With optB88-vdW, we obtain for the (110) surface of Sr2Ca2Mg (I4/mmm) (14.7 Å film) (remark: doubtful: it includes the strain energy of another functional's geometry) a γ$_{surf}$ of 0.5 J m-2.
With r2SCAN, we obtain for intermetallic Sr$_{2}$MgIr$_{4}$Ga$_{3}$ (P$\bar{4}$m2) a stiffness coefficient c$_{11}$ of 168 GPa, a stiffness coefficient c$_{12}$ of 68.8 GPa, a stiffness coefficient c$_{13}$ of 98.8 GPa, a stiffness coefficient c$_{33}$ of 166 GPa, a stiffness coefficient c$_{44}$ of 43.8 GPa and a stiffness coefficient c$_{66}$ of 48.9 GPa.
With r²SCAN shifted to the HSE06 gap, we obtain for strontium lead platinum oxide (Sr$_{4}$PbPt$_{4}$O$_{11}$) (P$\bar{1}$) a n (λ = 589 nm, E at 44° to a) of 2.74, a n (λ = 589 nm, E at 46° to a) of 2.75 and a n at 589 nm along the indicatrix axis 27° from the crystallographic c axis of 2.81.
With r2SCAN, we obtain for Cd$_{4}$HgS$_{4}$Te (Cm) (+1.6% biaxial strain in the (001) plane) a mean atomic volume of 28 Å3/atom.
With r2SCAN, we obtain for W$_{4}$CrFePtCu (P4/nmm) (remark: the magnetic order is undecided) a maximum on-site magnetic moment of 3.07 μB, a volume magnetization μ$_{0M}$ of 0.00 T, a Fermi-level spin polarization magnitude of 0.00 % and an energy gain of the FM state over the most stable alternative spin configuration of -181 meV per magnetic atom.
With r2SCAN, we obtain for La$_{2}$Ni$_{2}$GeSi (P4mm) a La-5d N(E$_{F}$) per eV per La atom of 0.61, a La-4f N(E$_{F}$) per eV per La atom of 0.056, a Ni-3d N(E$_{F}$) per eV per Ni atom of 0.84, a Ge-4s N(E$_{F}$) per eV per Ge atom of 0.009, a Ge-4p N(E$_{F}$) per eV per Ge atom of 0.52 and a Si-3p N(E$_{F}$) per eV per Si atom of 0.52.
Calculations on intermetallic Fe$_{15}$Pt (Pm$\bar{3}$m) (double counting: fixed, kelvin: 600) with r²SCAN+DMFT at 600 K with a fixed double counting, paramagnetic yield a paramagnetic DMFT band gap of 0.0 eV.
Calculations on holes in Zn3Al2S6 (R3) with HSE06 + SOC yield a (S²σ/τ)_max at room temperature of 11 ×10¹⁰ W/(m K² s), a (S²σ/τ)_max at T = 600 K of 23 ×10¹⁰ W/(m K² s) and a (S²σ/τ)_max at T = 900 K of 33 ×10¹⁰ W/(m K² s).
With PET-OMat-S (machine-learned potential), we obtain for intermetallic NiPt$_{3}$ (P4/nmm) a formation enthalpy of 0.0 eV atom⁻¹.
With r²SCAN+rVV10, we obtain for amorphous Sb36Se64 a density of 5.144 g/cm3, an elastic modulus of 18.497 GPa, an average distance between bonded atoms of 2.628 angstrom and a formation energy relative to the pure elements of -0.155 eV atom⁻¹.
With PBEsol, we obtain for intermetallic PtAu$_{3}$ (P4/mmm) a mean atomic volume of 16 Å3/atom.
Calculations on intermetallic MnPd$_{12}$Sn$_{3}$ (P4/mmm) with r²SCAN + SOC yield a spin-only magnetisation of 0.23 T.
With r²SCAN+rVV10, we obtain for BCH glass (atomic ratio B:C:H = 40:55:5, mass density 2.449 g cm⁻³) (remark: a learned potential made the glass) a harmonic c$_{V}$ at 100 K of 0.140 J/(g K), a harmonic c$_{V}$ at 150 K of 0.320 J/(g K), a harmonic c$_{V}$ at 200 K of 0.526 J/(g K), a harmonic c$_{V}$ at 250 K of 0.733 J/(g K), a harmonic c$_{V}$ at room temperature of 0.926 J/(g K) and a harmonic c$_{V}$ at 400 K of 1.25 J/(g K).
With r2SCAN, we obtain for potassium chromium zirconium sulfide (KCrZrS$_{4}$) (Pm) an effective hole mass parallel to a of 0.41 m0 and a b-axis hole mass m$_{h}$,b of 1.2 m0.
Calculations on lead dysprosium copper selenide (PbDyCuSe$_{3}$) (Pnma) with r2SCAN (remark: 4f levels left out) yield a band gap pressure coefficient of -8.3 meV/GPa, a theoretical bandgap volume deformation potential α$_{V}$ of 0.43 eV, a theoretical hydrostatic deformation potential of the lowest direct gap (dE/d ln V) of -0.61 eV and an incompressibility K of 52.6 GPa.
Calculations on KRbLaYTeS$_{3}$ (Pm) with LDA yield a formation enthalpy of -1.9 eV atom⁻¹.
Calculations on intermetallic Sr$_{2}$Zn$_{3}$Al$_{5}$ (P$\bar{4}$m2) with HSE06 (remark: doubtful) yield a density of electronic states g(E) within roughly 0.2 eV on either side of the Fermi level of 0.302 states/eV per atom.
Calculations on iron nickel phosphide (FeNiP) (P4/nmm) with r2SCAN yield a volume magnetization μ$_{0M}$ of 0.40 T and a spin polarization of the density of states at the Fermi level of 32 %.
Calculations on Ge–Te–Se glass (16 at.% Ge, 63 at.% Te and 21 at.% Se) with r²SCAN+rVV10 (remark: a learned potential made the glass; this method failed its lab check; its conductivities tend to be low) yield a κ$_{AF}$ at 600 K of 0.124 W m-1 K-1.
Calculations on calcium palladium silicide (Ca$_{2}$Pd$_{5}$Si$_{3}$) (Ibam) with r2SCAN yield a L* of 83, a CIE 1976 a* coordinate of 1, a colour coordinate b* of 12 and a C* value in CIELAB color space of 12.
Calculations on niobium chromium nitride (NbCrN) (P4/nmm) with BEEF-vdW yield a density of electronic states g(E) within roughly 0.2 eV on either side of the Fermi level of 0.404 states/eV per atom.
With r2SCAN, we obtain for the (Ge$_{\mathrm{Zr}}$ + Mg$_{\mathrm{Zr}}$) complex in monoclinic zirconia a (2-/4-) CTL above the VBM of 3.33 eV.
With PBE0, we obtain for the (Al$_{\mathrm{Hf}}$ + Mg$_{\mathrm{Hf}}$) complex in hafnium oxide (Pca2$_{1}$) (remark: the host may rearrange around Al_Hf–Mg_Hf(-1)) a (-/3-) CTL above the VBM of 2.19 eV.
With r2SCAN, we obtain for NaPbF3 (R3c) a mean atomic volume of 16 Å3/atom.
With r²SCAN+U, we obtain for iron(III) tantalate (Cmmm) a mean Bader effective charge Q$_{B}$ of Fe of 2.00 e, a mean Bader effective charge Q$_{B}$ of Ta of 3.04 e and a mean Bader effective charge Q$_{B}$ of O of -1.26 e.
With r2SCAN, we obtain for intermetallic NbWIrPt (Pmmm) a mean atomic volume of 15 Å3/atom.
With G0W0@r²SCAN, with spin-orbit coupling where it matters, at 300 K, we obtain for ordered Hg$_{0.25}$Zn$_{0.75}$Te (Pmn2$_{1}$) (start: r²SCAN, carriers: electrons) a m*$_{DOS}$ (electrons, G0W0) of 0.10 m0.
Calculations on the hexagonal TaS$_{2}$(0001)/foordite SnNb$_{2}$O$_{6}$(100) interface with r²SCAN+rVV10 yield a shortest interatomic distance across the interface of 3.17 angstrom and a dipole potential step across the interface of 0.64 eV.
With r²SCAN+rVV10, we obtain for In$_{0.49}$W$_{0.19}$Sn$_{0.18}$Zn$_{0.14}$O$_{x}$ glass (remark: a learned potential made the glass; this method failed its lab check; its conductivities tend to be low) a κ$_{AF}$ at 600 K of 0.787 W m-1 K-1.
With HSE06, we obtain for the S$_{\mathrm{Ge}}$ defect in ordered GeSe$_{0.25}$S$_{0.75}$ (P$\bar{1}$) (site 2i at 0.24 0.86 0.37) a (0/2-) CTL above the VBM of 0.70 eV and a (0/2-) CTL below the CBM of 0.94 eV.
With r2SCAN, we obtain for potassium iridium hydride (K$_{2}$IrH$_{6}$) (Fm$\bar{3}$m) a magnetic moment per atom of 0.1 Bohr magnetons per atom.
Calculations on strontium manganese niobium oxide (Sr$_{2}$MnNbO$_{6}$) (C2/m) with r²SCAN+U shifted to the HSE06 gap yield an optical permittivity ε$_{opt}$ of 4.53, a real part of the complex refractive index at 589 nm of 2.20, a birefringence Δn at long wavelengths of 0.116, an optical anisotropy Δn (589 nm) of 0.154 and a photon energy at which the direct absorption coefficient reaches 1 μm⁻¹ of 2.81 eV.